{"formula": "KMgScS3", "sg": "P21/m, monoclinic", "xc": "r2SCAN+rVV10", "3p orbital population per K atom (occupied states)": 6.0, "occupied K 3p band centre relative to the VBM [eV]": -12.89, "3d orbital population per Sc atom (occupied states)": 1.6, "3p orbital population per S atom (occupied states)": 5.1, "occupied S 3p band centre relative to the VBM [eV]": -1.73}
{"formula": "antiperovskite Ca3AuN", "case": "[001] axis strained uniaxially by +2.4%", "xc": "r²SCAN", "DOS near EF (about ±0.2 eV) [states/eV per atom]": 0.506, "strain energy per atom [meV atom⁻¹]": 4.038, "axial stress under uniaxial loading (tensile positive) [GPa]": 2.308}
{"formula": "RbSmO2", "sg": "R-3m, rhombohedral", "case": "[0001] axis strained uniaxially by -1.5%", "xc": "HSE", "largest local magnetic moment (spin contribution) [μB]": 5.003}
{"formula": "La2Ag3Au2", "sg": "C2/m, monoclinic", "xc": "r²SCAN", "unscreened plasma frequency [eV]": 3.48, "RMS Fermi velocity [×10⁵ m/s]": 4.34, "ρ0λ product [×10⁻¹⁶ Ω m²]": 19.7, "minimum unscreened plasma frequency [eV]": 2.66, "ωp,max [eV]": 3.89, "figure of merit ρλ along the optimal transport axis [×10⁻¹⁶ Ω m²]": 16.7}
{"formula": "CrNi5", "sg": "Cmmm, orthorhombic", "xc": "r2SCAN + spin-orbit coupling", "magnetic polarization J (spin only) [T]": 0.91}
{"formula": "Tl2AgPaTe4", "sg": "P2/m", "xc": "r2SCAN+rVV10", "E above hull [meV atom⁻¹]": 54, "crystal binding energy relative to isolated atoms [eV per atom]": 3.64, "mass density [g/cc]": 8.03, "formation enthalpy with spin-orbit coupling [eV per atom]": -0.521}
{"formula": "CsRbLuGaO4", "sg": "Pca21", "xc": "r2SCANh", "calculated VBM–CBM gap [eV]": 4.78}
{"formula": "Sn4As2P", "sg": "I-42m, tetragonal", "xc": "r2SCAN+rVV10", "average Bader volume per Sn atom [Å3]": 26.1, "average Bader volume per As atom [Å3]": 30.1, "average Bader volume per P atom [Å3]": 28.4}
{"formula": "LaYGeSe", "sg": "R3m, rhombohedral", "case": "neutral Ge_Se, 28-atom cell, chemical potentials of the pure elements", "xc": "GGA-PBEsol", "formation enthalpy [eV]": 2.89}
{"formula": "Na2Po", "sg": "Fm-3m", "xc": "HSE", "calculated Eg^dir [eV]": 1.99, "calculated SOC-corrected band gap [eV]": 1.24, "calculated direct gap Eg,dir with spin-orbit coupling included [eV]": 1.24}
{"formula": "HgGaGeSi4As3", "sg": "P1, triclinic", "xc": "r2SCAN+rVV10", "shear modulus of elasticity [GPa]": 48, "elastic modulus [GPa]": 119}
{"formula": "SrIr2Si2", "sg": "I4/mmm, tetragonal", "xc": "HSE12", "DOS near EF (about ±0.2 eV) [states/eV per atom]": 0.196}
{"formula": "C26H18N6O12", "sg": "P-1, triclinic", "xc": "r2SCAN+rVV10", "density-of-states mass of conduction electrons [m_0]": 8.5, "electron effective density of states (Nc) at 300 K [cm⁻³]": 6.3e+20, "gap to the next-higher conduction band [eV]": 0.02, "hole DOS effective mass [m_0]": 27, "effective density of states for holes at T = 300 K [cm⁻³]": 3.5e+21, "VB1–VB2 splitting [eV]": 0.00}
{"formula": "AgCr2PaO8", "sg": "I-4m2, tetragonal", "xc": "r²SCAN", "density-of-states mass of conduction electrons [m_0]": 1.6, "electron effective density of states (Nc) at 300 K [cm⁻³]": 4.9e+19, "separation between the lowest conduction band and the next one of the same spin [eV]": 0.34, "opposite-spin CB edge relative to the overall CB minimum [eV]": 0.05, "hole effective mass [m_0]": 2.7, "hole DOS effective mass [m_0]": 1.6}
{"formula": "Hf4GeAs", "sg": "P4/mcc", "xc": "r²SCAN", "As–As nearest-neighbor distance [Å]": 2.68, "Ge–Ge nearest-neighbor distance [Å]": 2.68, "minimum Hf–Ge interatomic distance [Å]": 2.81}
{"formula": "Cd(0001) deposited on NaF(110)", "xc": "r2SCAN+rVV10 with HSE06 band edges", "n-SBH [eV]": 3.23}